DFT results

Calculations on cubic MnRhPtIn (space group F-43m) with HSE yield a theoretical band gap of 0.0 eV.
Calculations on trigonal Mg3Hg3Se4Te2 (space group P3m1) (at 3 GPa) with HSE yield a volume of 28 Å³ per atom.
Calculations on a trigonal Sc2C(0001)/orthorhombic GeS(100) stack with r²SCAN+rVV10 (remark: this method failed a lab check: work of separation) yield a work of separation of 2.78 J/m².
Calculations on tetragonal CsAg5Te3 (space group P4_2/mnm) with HSE yield a magnetic moment of 0.0 μB per atom.
With r²SCAN, we obtain for Y3As2Se (space group P-3m1) an interband ε2 (0.5 eV) of 27, an interband ε2 (0.75 eV) of 4.7, an interband ε2 (1 eV) of 1.6, an interband ε2 (1.25 eV) of 0.74, an interband ε2 (1.5 eV) of 0.47 and an interband ε2 (2 eV) of 3.0.
With r²SCAN+U, we obtain for triclinic SrNi2(PO4)2 (space group P-1) a bulk modulus of 90 GPa.
With r²SCAN, we obtain for orthorhombic BaSn2S5 (space group Pccn) a magnetic moment of 0.0 μB per atom.
With r²SCAN+U shifted to the HSE06 gap, we obtain for 9R-barium manganite (space group R-3m) a refractive index at long wavelengths of 2.28, an electronic permittivity of 5.18, a refractive index at 589 nm of 2.39, a birefringence at long wavelengths of 0.147, a birefringence at 589 nm of 0.176 and a Abbe number of 15.
With r²SCAN, we obtain for anticotunnite lithium oxide a formation energy of -1.9 eV per atom. In the lab, Li2O (fluorite type, Fm-3m) shows a formation enthalpy of -142.4 kcal/mol (298 K).
With r²SCAN, we obtain for monoclinic CrWN2 (space group Cm) (-0.75% biaxial strain parallel to (001)) a magnetic moment of 0.0 μB per atom.
With r²SCAN, we obtain for cubic WRu2Be (space group Fm-3m) an interband ε2 (3 eV) of 41 and an interband ε2 (5 eV) of 11.
With HSE, we obtain for triclinic TlCdCo2Cl8 (space group P-1) a theoretical least direct gap of 0.29 eV and a theoretical band gap with spin-orbit coupling of 0.29 eV.
With r²SCAN+rVV10, we obtain for orthorhombic Ba6Zn2Ga (space group Fmmm) an elastic constant (C44) of 6.7 GPa, an elastic constant (C55) of 13.3 GPa and an elastic constant (C66) of 6.8 GPa.
Calculations on AgCuSb (space group F-43m) with BEEF-vdW (remark: without LO-TO splitting) yield a highest zone-center phonon of 162 cm⁻¹.
Calculations on orthorhombic Sc5TiIn6 (space group Immm) with r²SCAN yield a shear modulus of 46.2 GPa, a Young's modulus of 115 GPa, a Poisson ratio of 0.24, a density of 6.11 g/cm³, a hydrostatic bulk modulus of 74.6 GPa and a universal anisotropy index of 0.44.
With r²SCAN, we obtain for tetragonal LaPdCuGe2 (space group P4/nmm) a shear modulus of 44.7 GPa, a Young's modulus of 118 GPa, a Poisson ratio of 0.32, a density of 7.98 g/cm³, a hydrostatic bulk modulus of 108 GPa and a universal anisotropy index of 0.50.